DFT results

SCAN predicts that cubic RbPbI₃ has a unit-cell volume (Z = 1) of 250.8 Å³.
r²SCAN gives YMnCo (I4₁md) a unit-cell volume (12 atoms) of 221.3 Å³ and a volume per atom of 18.44 Å³.